Computed values

Formula; Symmetry; Case; Functional; Remark; Result
zinc-blende AlAs; F4̄3m; -; DFT-r2SCAN; -; formation energy E_f of the most favorable swap defect between two different elements 4.67 eV
(1 1 0)-oriented chalcopyrite MgGeAs₂ surface; -; -; DFT-r2SCAN; -; r2SCAN energy change on adsorption of H₂ without dissociation -0.12 eV
Ta2Nb10RuAu3; Pmmm; -; DFT-r2SCAN; -; theoretical VBM–CBM gap 0.00 eV
orthorhombic Zr₂Ni₃Si₄; Cmce; -; DFT-r2SCAN; metallic, and in good metals electrons carry most of the heat; "ratio of bulk modulus to shear modulus 1.77; longitudinal acoustic velocity 7.10 km/s; shear wave velocity 4.03 km/s; average elastic wave velocity vm 4.48 km/s; characteristic Debye temperature Θ 560 K; minimum lattice contribution to the thermal conductivity 1.5 W/(m·K)"
amorphous Co61P21Ta18; -; -; DFT-r2SCAN; a learned potential made the glass; mass density 10.4 g/cm3
BaAg2GeTeS3; P1; -; r2SCAN and r2SCAN+rVV10; -; "highest linear electro-optical (Pockels) coefficient 13.9 pm/V; max. electro-optic FOM (n³r) 223 pm/V; maximum n³r/ε with ε along the applied field 13.3 pm/V"
Co5Ir; C2/m; -; DFT-r2SCAN; -; "saturation magnetisation μ_0M_s 1.75 T; spin polarisation at the Fermi level -62 %"
monoclinic LiSmO₂; P2₁/c; absolute temperature 300 K; DFT-r2SCAN; -; "single-grain lattice thermal conductivity κl (a axis, 100 nm grain) 2.2 W/(m·K); lattice thermal conductivity along the b axis within a single 100 nm grain 1.9 W/(m·K); c-axis lattice thermal conductivity of a single 100 nm grain 2.0 W/(m·K)"